DFT results

r²SCAN+rVV10 run on orthorhombic Tb2In3Sn3 in Pmmm, no. 47 finished: density = 8.53 g/cm³, energy above competing phases = 18 meV/atom, states at Fermi level = 0.41 per eV per atom
r²SCAN run on cubic neodymium oxide (Nd2O3) in Ia-3, no. 206 finished: density = 6.47 g/cm³, energy above competing phases = -459 meV/atom; vs experiment: density 6.63 g/cm³ (bixbyite)
r²SCAN run on hexagonal Mn3PtGa2 in P-6m2, no. 187 finished: density = 9.40 g/cm³, energy above competing phases = 62 meV/atom, cohesive energy = 3.89 eV/atom, states at Fermi level = 0.43 per eV per atom
r²SCAN+rVV10 run on a-As20Ge36Se44 (remark: a learned potential made the glass) finished: density = 4.629 g/cm³, Young's modulus = 28.096 GPa, mean coordination = 2.927, mean bond length = 2.442 Å, formation energy = -0.091 eV/atom
a learned potential run on a-Si0.92Y0.08O1.96 finished: density = 2.371 g/cm³, number density = 65.698 atoms/nm³, mean coordination of the cations = 4.139
r²SCAN+rVV10 run on trigonal MgGe2Bi2 in P3m1, no. 156 finished: density = 7.04 g/cm³, energy above competing phases = 79 meV/atom, cohesive energy = 3.03 eV/atom, states at Fermi level = 0.14 per eV per atom
r²SCAN run on trigonal BaLa2O2 in P-3m1, no. 164 finished: density = 6.16 g/cm³, energy above competing phases = 239 meV/atom, cohesive energy = 5.33 eV/atom, states at Fermi level = 0.39 per eV per atom
GGA-PBEsol run on Ti4GeB4N in R-3m finished: density = 5.30 g/cm³, energy above competing phases = 34 meV/atom, states at Fermi level = 0.20 per eV per atom